DFT results

Compound, Space group, Method, Result
Ti-W-Al compound Ti2WAl3, Cmmm, r2SCAN, unit cell volume 187.5 Å³; number of atoms in the cell 12
Sr-Cd-Zn-In compound SrCdZn2In, Imm2, r²SCAN+SOC, unit-cell volume 235.9 Å³; number of atoms in the cell 10; volume per atom 23.59 Å³